chalcopyrite CuGaTe₂ (space group I4̄2d) / HSE06+D3 / cell volume per atom 26.2 Å³ per atom
Y3Pd2Ga3Ge (space group P-62m) / r²SCAN / unscreened Drude plasma energy 3.32 eV / lowest unscreened intraband plasma energy over electric-field directions 2.85 eV / lowest plasmon energy 13.81 eV / plasmonic FOM (−Re ε/Im ε) at 633 nm 0.19 / opaque-surface solar absorptance α_sol 41 % / visible transmittance T_vis at a film thickness of 10 nm 23 %
Li₃OsCl₈ (space group C222) / HSE06 / calculated Eg (direct) 1.48 eV
Li₂ZnHfO₄ (space group I4̄m2) / r2SCAN shifted to the HSE06 gap / direct absorption onset at α = 1 μm⁻¹ 5.88 eV / calculated energy difference ΔE (absorption onset minus band gap) 1.40 eV / direct absorption onset at α = 10 μm⁻¹ 6.38 eV / direct optical absorption coefficient α at λ = 589 nm 0.00 per μm / ideal PCE at 0.5 μm absorber thickness (direct transitions only) 0.0 %